the Au-Zn-In compound Au14ZnIn (space group P4/mmm) was studied in r²SCAN, where its mean Bader charge on gold atoms equals -0.12 e, its mean Bader charge on zinc atoms equals 0.71 e and its mean Bader charge on indium atoms equals 0.98 e.
Within r²SCAN+rVV10, cesium palladium sulfide (CsPdS) (space group C2/m) is found to have a mean Bader charge on cesium atoms of 0.77 e, a mean Bader charge on palladium atoms of 0.04 e and a mean Bader charge on sulfur atoms of -0.81 e.
Within r²SCAN+U, RaCuAmO2(BO3) (space group P4bm) is found to have a mean Bader charge on radium atoms of 1.63 e, a mean Bader charge on copper atoms of 1.09 e, a mean Bader charge on americium atoms of 2.14 e, a mean Bader charge on boron atoms of 2.40 e and a mean Bader charge on oxygen atoms of -1.45 e.
Within r²SCAN, Ca5ZnO6 (space group C2/m) is found to have a mean Bader charge on calcium atoms of 1.52 e, a mean Bader charge on zinc atoms of 1.24 e and a mean Bader charge on oxygen atoms of -1.48 e.
dysprosium nickel aluminum sulfide (Dy3NiAlS7) (space group P63) was studied in r²SCAN, where its mean Bader charge on dysprosium atoms equals 1.99 e, its mean Bader charge on nickel atoms equals 0.81 e, its mean Bader charge on aluminum atoms equals 2.36 e and its mean Bader charge on sulfur atoms equals -1.31 e.
Within r²SCAN+U, MgVP2O7 (space group P-1) is found to have a mean Bader charge on magnesium atoms of 1.79 e, a mean Bader charge on vanadium atoms of 1.59 e, a mean Bader charge on phosphorus atoms of 3.91 e and a mean Bader charge on oxygen atoms of -1.60 e.
molybdenum gallium tin carbide (Mo4GaSnC2) (space group P-6m2) was studied in r²SCAN, where its mean Bader charge on molybdenum atoms equals 0.87 e, its mean Bader charge on gallium atoms equals -0.30 e, its mean Bader charge on tin atoms equals -0.23 e and its mean Bader charge on carbon atoms equals -1.49 e.
the Hf-Ti-Al compound Hf3Ti2Al (space group Cmmm) was studied in r²SCAN, where its mean Bader charge on hafnium atoms equals 0.12 e, its mean Bader charge on titanium atoms equals 0.41 e and its mean Bader charge on aluminum atoms equals -1.18 e.
Within r²SCAN, zirconium titanium gallium silicide (Zr3Ti3Ga2Si) (space group P-62m) is found to have a mean Bader charge on zirconium atoms of 1.16 e, a mean Bader charge on titanium atoms of 0.92 e, a mean Bader charge on gallium atoms of -1.91 e and a mean Bader charge on silicon atoms of -2.46 e.
the Mn-Al compound MnAl3 (space group P42/mnm) was studied in r²SCAN, where its mean Bader charge on manganese atoms equals -3.58 e and its mean Bader charge on aluminum atoms equals 1.19 e.
Within r²SCAN+rVV10, anti-Th3P4-type Nd4Sb3 is found to have a mean Bader charge on neodymium atoms of 1.32 e and a mean Bader charge on antimony atoms of -1.77 e.
TmPt2Si (space group Pnma) was studied in r²SCAN, where its mean Bader charge on thulium atoms equals 1.76 e, its mean Bader charge on platinum atoms equals -1.24 e and its mean Bader charge on silicon atoms equals 0.72 e.
NaLi5Sn4 (space group R3m) was studied in r²SCAN, where its mean Bader charge on sodium atoms equals 0.77 e, its mean Bader charge on lithium atoms equals 0.86 e and its mean Bader charge on tin atoms equals -1.27 e.
C12H10MgO5S (space group C2/c) was studied in r²SCAN+rVV10, where its mean Bader charge on magnesium atoms equals 1.77 e, its mean Bader charge on hydrogen atoms equals 0.18 e, its mean Bader charge on carbon atoms equals 0.06 e, its mean Bader charge on oxygen atoms equals -1.39 e and its mean Bader charge on sulfur atoms equals 2.61 e.
the Ta-Fe-Ir compound TaFe4Ir (space group F-43m) was studied in r²SCAN, where its mean Bader charge on tantalum atoms equals 1.32 e, its mean Bader charge on iron atoms equals -0.03 e and its mean Bader charge on iridium atoms equals -1.19 e.
Within r²SCAN+rVV10, Mn2TeSe3 (space group Pm) is found to have a mean Bader charge on manganese atoms of 1.07 e, a mean Bader charge on tellurium atoms of -0.24 e and a mean Bader charge on selenium atoms of -0.63 e.
strontium tin nitride (Sr3SnN) (space group Pm-3m) was studied in r²SCAN+rVV10, where its mean Bader charge on strontium atoms equals 1.34 e, its mean Bader charge on tin atoms equals -2.06 e and its mean Bader charge on nitrogen atoms equals -1.96 e.
Within r²SCAN, ThPd6Hg (space group P4/mmm) is found to have a mean Bader charge on thorium atoms of 1.81 e, a mean Bader charge on palladium atoms of -0.32 e and a mean Bader charge on mercury atoms of 0.10 e.
Within r²SCAN, the Mg-W-Ru compound MgWRu2 (space group Fm-3m) is found to have a mean Bader charge on magnesium atoms of 1.60 e, a mean Bader charge on tungsten atoms of 0.61 e and a mean Bader charge on ruthenium atoms of -1.11 e.
Hf2ZrNiPd3As4 (space group Pm) was studied in r²SCAN, where its mean Bader charge on hafnium atoms equals 1.72 e, its mean Bader charge on zirconium atoms equals 1.67 e, its mean Bader charge on nickel atoms equals -0.09 e, its mean Bader charge on palladium atoms equals -0.52 e and its mean Bader charge on arsenic atoms equals -0.86 e.
VCrNi6 (space group Amm2) was studied in r²SCAN, where its mean Bader charge on vanadium atoms equals 1.06 e, its mean Bader charge on chromium atoms equals 0.68 e and its mean Bader charge on nickel atoms equals -0.29 e.
Within r²SCAN, yttrium tantalum chromium carbide (YTa2CrC4) (space group Cmcm) is found to have a mean Bader charge on yttrium atoms of 1.87 e, a mean Bader charge on tantalum atoms of 2.00 e, a mean Bader charge on chromium atoms of 1.17 e and a mean Bader charge on carbon atoms of -1.76 e.
copper manganese bromide (CuMnBr6) (space group C2/m) was studied in r²SCAN+U+rVV10, where its mean Bader charge on copper atoms equals 0.82 e, its mean Bader charge on manganese atoms equals 1.43 e and its mean Bader charge on bromine atoms equals -0.37 e.
CsK2BiCl6 (space group C2/c) was studied in r²SCAN+rVV10, where its mean Bader charge on cesium atoms equals 0.87 e, its mean Bader charge on potassium atoms equals 0.87 e, its mean Bader charge on bismuth atoms equals 1.75 e and its mean Bader charge on chlorine atoms equals -0.73 e.
the Mg-Ag-Ga compound Mg2Ag3Ga8 (space group C2/m) was studied in r²SCAN, where its mean Bader charge on magnesium atoms equals 1.53 e, its mean Bader charge on silver atoms equals -0.27 e and its mean Bader charge on gallium atoms equals -0.28 e.
the Zr-Zn-Ga compound Zr4ZnGa (space group P4/mcc) was studied in r²SCAN, where its mean Bader charge on zirconium atoms equals 0.71 e, its mean Bader charge on zinc atoms equals -1.31 e and its mean Bader charge on gallium atoms equals -1.46 e.
Within r²SCAN+rVV10, C11H12N2S (space group P-1) is found to have a mean Bader charge on carbon atoms of 0.17 e, a mean Bader charge on hydrogen atoms of 0.04 e, a mean Bader charge on nitrogen atoms of -1.27 e and a mean Bader charge on sulfur atoms of 0.13 e.
Ca2Mg3Zn (space group P63/mmc) was studied in r²SCAN, where its mean Bader charge on calcium atoms equals 1.25 e, its mean Bader charge on magnesium atoms equals 0.13 e and its mean Bader charge on zinc atoms equals -2.87 e.
Within r²SCAN, SrFe2Sn2 (space group Pmmn) is found to have a mean Bader charge on strontium atoms of 1.38 e, a mean Bader charge on iron atoms of 0.04 e and a mean Bader charge on tin atoms of -0.73 e.
Na2TiSi4O11 (space group I4/m) was studied in r²SCAN, where its mean Bader charge on sodium atoms equals 0.90 e, its mean Bader charge on titanium atoms equals 2.41 e, its mean Bader charge on silicon atoms equals 3.34 e and its mean Bader charge on oxygen atoms equals -1.60 e.
Within r²SCAN+rVV10, Tl2SnSeS (space group P21/m) is found to have a mean Bader charge on thallium atoms of 0.52 e, a mean Bader charge on tin atoms of 0.81 e, a mean Bader charge on selenium atoms of -0.87 e and a mean Bader charge on sulfur atoms of -0.98 e.
potassium calcium copper hydride (KCaCuH4) (space group P21/m) was studied in r²SCAN, where its mean Bader charge on potassium atoms equals 0.81 e, its mean Bader charge on calcium atoms equals 1.48 e, its mean Bader charge on copper atoms equals 0.02 e and its mean Bader charge on hydrogen atoms equals -0.58 e.